Simulation summary

CuIrTeO6 in P-31c | DFT-r2SCAN | electronic density of states N(E$_F$) with SO coupling 0.46 per eV per atom
Ca2AgBiS4 in Fmm2, Ca on Bi's site, in the growth that favours it most | r²SCAN with HSE06 band edges (remark: further charges may be stable) | defect formation energy at the valence band maximum (q = +1) 1.19 eV | defect formation energy at the valence band maximum (q = 0) 0.66 eV | defect formation energy at the valence band maximum (q = -1) 0.75 eV
Ca2Ni16Ga in R3m | DFT-r2SCAN | net magnetization 0.43 μB/atom
Ti6Al2N in I4/mmm | DFT-r2SCAN | R(450 nm) 57 % | R(550 nm) 49 % | R(633 nm) 46 % | R(650 nm) 47 %
SrCaCdTeO$_6$ in Cm, No. 8 | HSEsol+SOC | theoretical band gap 3.62 eV
Ba$_2$ZnUO$_6$ (barium zinc uranium oxide) in Fm-3m, No. 225 | DFT-r2SCAN | E above hull 5 meV atom⁻¹ | cohesive energy E$_c$ 5.83 eV atom⁻¹ | calculated density 7.56 g/cm³ | E$_{form}$ (SOC) -3.048 eV atom⁻¹
NaInCl$_2$F$_2$ in P2/c, No. 13 | DFT-r2SCAN | closest In–F contact distance 2.05 Å | closest Na–F contact distance 2.26 Å | closest In–Cl contact distance 2.52 Å
Al17O21N3 in P1, N on O's site, site 1a at 0.15 0.9 0.17 | DFT-HSE06 (remark: further charges may be stable) | (0/-1) defect level above the top of the valence band 1.00 eV | (0/-1) defect level below the bottom of the conduction band 4.87 eV
Hf-V-Rh compound Hf$_2$V$_3$Rh in R-3m, No. 166 | DFT-r2SCAN | real relative permittivity (n² − k²) at 633 nm -11 | ε″(633 nm) 31
C$_9$H$_{14}$N$_4$O$_3$ in Pc, No. 7 | r²SCAN+rVV10 | V/N 8.5 Å^3/atom
YIr2Ge2 in I4/mmm | DFT-r2SCAN (remark: metallic, and in good metals electrons carry most of the heat) | Pugh's ratio B/G 1.92 | longitudinal wave speed c$_L$ 4.90 km/s | shear sound velocity 2.72 km/s | v$_m$ 3.03 km/s | Debye temperature 347 K | theoretical minimum κ$_L$ 0.85 W/m-K
PbSb2O6-type CaSb2O6 in P-31m, temperature: 300 | DFT-r2SCAN | lattice thermal conductivity κ$_L$ in the c direction at 300 K from the phonon BTE with the r2SCAN functional 6.13 W/m-K
Nb-Co-Ru compound NbCo$_2$Ru in P4/mmm, No. 123 | DFT-r2SCAN | bulk modulus B 210 GPa
Ba$_2$YTaO$_6$ (barium yttrium tantalate) in Fm-3m, No. 225, H$_{\mathrm{i}}$ center | r²SCAN with HSE06 band edges (remark: The perfect crystal gains by a distortion that a defect or a carrier set off in another calculation, so it is probably unstable at 0 K, and these numbers are for the undistorted form) | (+1/-1) defect level above the top of the valence band 3.88 eV | (+1/-1) defect level below the bottom of the conduction band 1.08 eV
CsBiO$_2$ (cesium bismuth oxide) in C2/c, No. 15 | DFT-r2SCAN | V/N 24.6 Å^3/atom
InSeBr (indium selenobromide) in P2$_1$/m, No. 11 | PBEsol+D3(BJ) | effective mass of electrons 0.17 m_e
Ca-Mg-Cu-Ga compound CaMgCuGa in C2/m, No. 12 | DFT-r2SCAN | electric field gradient V$_{zz}$ at Ga 3.56 ×10²¹ V/m² | quadrupole asymmetry parameter for gallium 0.15 | magnitude of the Ga quadrupole coupling constant 14.7 MHz | Ga NQR frequency ν$_{NQR}$ (highest line) 7.40 MHz
Na$_2$OsBr$_6$ (sodium osmium bromide) in P2$_1$/c, No. 14 | r²SCAN+rVV10 | electric field gradient V$_{zz}$ at Na 0.44 ×10²¹ V/m² | quadrupole asymmetry parameter for sodium 0.55 | magnitude of the Na quadrupole coupling constant 1.12 MHz | Na NQR frequency ν$_{NQR}$ (highest line) 0.586 MHz
Pt$_3$Ge (platinum germanide) in I4/mcm, No. 140 | r²SCAN+SOC (remark: The undoped crystal's own electrons and holes change the coefficient by 10 μV/K or more up to 10²¹ per cm³ at 300 K, up to 10²¹ at 600 K and up to 10²¹ at 900 K, and the second set's often at heavier doping and lower temperature too. Those values hang on the overlap, and on giving electrons and holes the same relaxation time. HSE06 gives these bands no gap) | electrical conductivity per relaxation time σ/τ of the undoped material at 300 K 35 ×10¹⁸ per Ω m s | electrical conductivity per relaxation time σ/τ of the undoped material at 600 K 46 ×10¹⁸ per Ω m s | electrical conductivity per relaxation time σ/τ of the undoped material at 900 K 58 ×10¹⁸ per Ω m s
IrZn4 in I4/m | DFT-r2SCAN | formation energy from the elements -0.21 eV atom⁻¹
Cr3(P2O7)2 in P-1 | r²SCAN+U shifted to the HSE06 gap | threshold energy for direct absorption of 1 per micrometer 3.05 eV | theoretical excess of the optical onset over the energy gap 0.03 eV | threshold energy for direct absorption of 10 per micrometer 5.76 eV | direct absorption coefficient at 589 nm 0.00 per μm | ideal solar conversion efficiency of a 0.5 micron thick PV cell without phonon-assisted absorption 2.8 %
LaRuSi (lanthanum ruthenium silicide) in P4/nmm, No. 129 | DFT-r2SCAN | ρ$_a$(300 K) 60 μΩ cm | resistivity ρ$_c$ at T = 300 K 45 μΩ cm
Nb-Ga compound Nb$_5$Ga$_{13}$ in Cmmm, No. 65 | HSE06+SOC | S$_a$ (undoped, 300 K) 13 uV/K | S$_a$ (undoped, 600 K) 28 uV/K | S$_a$ (undoped, 900 K) 42 uV/K
Mg4Ni in I4/m | DFT-r2SCAN | 16 component of the elastic stiffness tensor in Voigt notation 24.8 GPa